First-principles data

Be5Rh3 (space group Cmmm); r2SCAN meta-GGA; states at the Fermi level per eV per atom of its element (Rh 4d): 0.16
Al3Ag7 (space group Pmm2); r2SCAN meta-GGA; states at the Fermi level per eV per atom of its element (Ag 4d): 0.052; states at the Fermi level per eV per atom of its element (Al 3p): 0.32
AlNb (space group P21/m); r2SCAN meta-GGA; states at the Fermi level per eV per atom of its element (Nb 4d): 0.75; states at the Fermi level per eV per atom of its element (Al 3p): 0.17
ZrVP (space group Pnma); r2SCAN meta-GGA; states at the Fermi level per eV per atom of its element (Zr 4d): 0.48; states at the Fermi level per eV per atom of its element (V 3d): 0.70; states at the Fermi level per eV per atom of its element (P 3p): 0.063
Mo2B3 (space group Cmcm); r2SCAN meta-GGA; states at the Fermi level per eV per atom of its element (Mo 4d): 0.79; states at the Fermi level per eV per atom of its element (B 2p): 0.094
Ir2RuTe6 (space group C2/m); r2SCAN meta-GGA; states at the Fermi level per eV per atom of its element (Ru 4d): 0.17; states at the Fermi level per eV per atom of its element (Ir 5d): 0.14; states at the Fermi level per eV per atom of its element (Te 5s): 0.014; states at the Fermi level per eV per atom of its element (Te 5p): 0.12
ZnIrRuY2 (space group Imm2); r2SCAN meta-GGA; states at the Fermi level per eV per atom of its element (Y 4d): 0.39; states at the Fermi level per eV per atom of its element (Ru 4d): 0.94; states at the Fermi level per eV per atom of its element (Ir 5d): 0.54; states at the Fermi level per eV per atom of its element (Zn 3d): 0.028
Sn8CuSr4 (space group Pmm2); r2SCAN meta-GGA; states at the Fermi level per eV per atom of its element (Sr 4d): 0.42; states at the Fermi level per eV per atom of its element (Cu 3d): 0.099; states at the Fermi level per eV per atom of its element (Sn 5s): 0.035; states at the Fermi level per eV per atom of its element (Sn 5p): 0.55
Cr4CuGeS8 (space group F-43m); r2SCAN meta-GGA; states at the Fermi level per eV per atom of its element (Cu 3d): 0.010; states at the Fermi level per eV per atom of its element (Cr 3d): 0.11; states at the Fermi level per eV per atom of its element (Ge 4s): 0.32; states at the Fermi level per eV per atom of its element (Ge 4p): 0.029; states at the Fermi level per eV per atom of its element (S 3p): 0.074
MnCaSr2O6 (space group Pm); r2SCAN+U; states at the Fermi level per eV per atom of its element (Sr 4d): 0.058; states at the Fermi level per eV per atom of its element (Ca 3d): 0.039; states at the Fermi level per eV per atom of its element (Mn 3d): 0.29; states at the Fermi level per eV per atom of its element (O 2p): 0.63
Y2Ni3RuSi4 (space group P-4m2); r2SCAN meta-GGA; states at the Fermi level per eV per atom of its element (Y 4d): 0.49; states at the Fermi level per eV per atom of its element (Ni 3d): 0.23; states at the Fermi level per eV per atom of its element (Ru 4d): 0.44; states at the Fermi level per eV per atom of its element (Si 3p): 0.20
NiCo4Zr5 (space group P4/mmm); r2SCAN meta-GGA; states at the Fermi level per eV per atom of its element (Zr 4d): 0.87; states at the Fermi level per eV per atom of its element (Co 3d): 0.26; states at the Fermi level per eV per atom of its element (Ni 3d): 0.76
AlCu2Ba (space group P63/mmc); r2SCAN meta-GGA; states at the Fermi level per eV per atom of its element (Ba 5d): 0.68; states at the Fermi level per eV per atom of its element (Cu 3d): 0.12; states at the Fermi level per eV per atom of its element (Al 3p): 0.71
Yb4Cu2Sn5 (space group Pmmn); r2SCAN meta-GGA; states at the Fermi level per eV per atom of its element (Yb 5d): 0.27; states at the Fermi level per eV per atom of its element (Yb 4f): 2.02; states at the Fermi level per eV per atom of its element (Cu 3d): 0.087; states at the Fermi level per eV per atom of its element (Sn 5s): 0.030; states at the Fermi level per eV per atom of its element (Sn 5p): 0.28
PtAg2Ga8 (space group C2/m); r2SCAN meta-GGA; states at the Fermi level per eV per atom of its element (Pt 5d): 0.17; states at the Fermi level per eV per atom of its element (Ag 4d): 0.068; states at the Fermi level per eV per atom of its element (Ga 4s): 0.086; states at the Fermi level per eV per atom of its element (Ga 4p): 0.23
V3B3C (space group Cmcm); r2SCAN meta-GGA; states at the Fermi level per eV per atom of its element (V 3d): 0.77; states at the Fermi level per eV per atom of its element (B 2p): 0.041; states at the Fermi level per eV per atom of its element (C 2p): 0.086
SnAgP14 (space group Pnma); r2SCAN meta-GGA; states at the Fermi level per eV per atom of its element (Ag 4d): 0.12; states at the Fermi level per eV per atom of its element (Sn 5s): 0.24; states at the Fermi level per eV per atom of its element (Sn 5p): 0.66; states at the Fermi level per eV per atom of its element (P 3p): 0.19
TiSrGe3 (space group P63/mmc); r2SCAN meta-GGA; states at the Fermi level per eV per atom of its element (Sr 4d): 0.13; states at the Fermi level per eV per atom of its element (Ti 3d): 1.18; states at the Fermi level per eV per atom of its element (Ge 4s): 0.008; states at the Fermi level per eV per atom of its element (Ge 4p): 0.29
Ga3Ni5Ge2 (space group Cmcm); r2SCAN meta-GGA; states at the Fermi level per eV per atom of its element (Ni 3d): 0.45; states at the Fermi level per eV per atom of its element (Ga 4s): 0.037; states at the Fermi level per eV per atom of its element (Ga 4p): 0.19; states at the Fermi level per eV per atom of its element (Ge 4s): 0.034; states at the Fermi level per eV per atom of its element (Ge 4p): 0.22
Ba4CoOs2O12 (space group R-3m); r2SCAN+U; states at the Fermi level per eV per atom of its element (Ba 5d): 0.061; states at the Fermi level per eV per atom of its element (Co 3d): 0.11; states at the Fermi level per eV per atom of its element (Os 5d): 1.16; states at the Fermi level per eV per atom of its element (O 2p): 0.21
Zr3TaNi2 (space group Fmm2); r2SCAN meta-GGA; states at the Fermi level per eV per atom of its element (Zr 4d): 0.83; states at the Fermi level per eV per atom of its element (Ta 5d): 1.00; states at the Fermi level per eV per atom of its element (Ni 3d): 0.29
CoMgLa2Sr (space group P4/mmm); r2SCAN meta-GGA; states at the Fermi level per eV per atom of its element (Sr 4d): 0.58; states at the Fermi level per eV per atom of its element (La 5d): 0.82; states at the Fermi level per eV per atom of its element (La 4f): 0.066; states at the Fermi level per eV per atom of its element (Co 3d): 0.43
GaMnTiC (space group P-3m1); r2SCAN meta-GGA; states at the Fermi level per eV per atom of its element (Ti 3d): 0.42; states at the Fermi level per eV per atom of its element (Mn 3d): 0.42; states at the Fermi level per eV per atom of its element (Ga 4s): 0.014; states at the Fermi level per eV per atom of its element (Ga 4p): 0.10; states at the Fermi level per eV per atom of its element (C 2p): 0.028
VTaP (space group Pnma); r2SCAN meta-GGA; states at the Fermi level per eV per atom of its element (Ta 5d): 0.56; states at the Fermi level per eV per atom of its element (V 3d): 0.97; states at the Fermi level per eV per atom of its element (P 3p): 0.072
Ho2Rh3Ge5 (space group Ibam); r2SCAN meta-GGA; states at the Fermi level per eV per atom of its element (Ho 5d): 0.46; states at the Fermi level per eV per atom of its element (Rh 4d): 0.56; states at the Fermi level per eV per atom of its element (Ge 4s): 0.045; states at the Fermi level per eV per atom of its element (Ge 4p): 0.27
Mn3Co2RhAs3 (space group Amm2); r2SCAN meta-GGA; states at the Fermi level per eV per atom of its element (Mn 3d): 0.36; states at the Fermi level per eV per atom of its element (Co 3d): 0.52; states at the Fermi level per eV per atom of its element (Rh 4d): 0.39; states at the Fermi level per eV per atom of its element (As 4s): 0.016; states at the Fermi level per eV per atom of its element (As 4p): 0.16
Cu2BaP2 (space group I4/mmm); r2SCAN meta-GGA; states at the Fermi level per eV per atom of its element (Ba 5d): 0.15; states at the Fermi level per eV per atom of its element (Cu 3d): 0.056; states at the Fermi level per eV per atom of its element (P 3p): 0.14
RhPuAsH (space group P4/nmm); r2SCAN meta-GGA; states at the Fermi level per eV per atom of its element (Pu 6d): 0.30; states at the Fermi level per eV per atom of its element (Pu 5f): 1.38; states at the Fermi level per eV per atom of its element (Rh 4d): 0.24; states at the Fermi level per eV per atom of its element (As 4s): 0.012; states at the Fermi level per eV per atom of its element (As 4p): 0.14; states at the Fermi level per eV per atom of its element (H 1s): 0.013
NbCrGaC (space group P-3m1); r2SCAN meta-GGA; states at the Fermi level per eV per atom of its element (Nb 4d): 0.75; states at the Fermi level per eV per atom of its element (Cr 3d): 0.43; states at the Fermi level per eV per atom of its element (Ga 4s): 0.022; states at the Fermi level per eV per atom of its element (Ga 4p): 0.18; states at the Fermi level per eV per atom of its element (C 2p): 0.088
PtInGe (space group C2/m); r2SCAN meta-GGA; states at the Fermi level per eV per atom of its element (Pt 5d): 0.20; states at the Fermi level per eV per atom of its element (In 5s): 0.089; states at the Fermi level per eV per atom of its element (In 5p): 0.25; states at the Fermi level per eV per atom of its element (Ge 4s): 0.051; states at the Fermi level per eV per atom of its element (Ge 4p): 0.31
Ba12Pd5Ag (space group C2/m); r2SCAN+rVV10; states at the Fermi level per eV per atom of its element (Ba 5d): 0.61; states at the Fermi level per eV per atom of its element (Pd 4d): 0.032; states at the Fermi level per eV per atom of its element (Ag 4d): 0.011
DyTl3 (space group Pm-3m); r2SCAN meta-GGA; states at the Fermi level per eV per atom of its element (Dy 5d): 0.68; states at the Fermi level per eV per atom of its element (Tl 6s): 0.072; states at the Fermi level per eV per atom of its element (Tl 6p): 0.30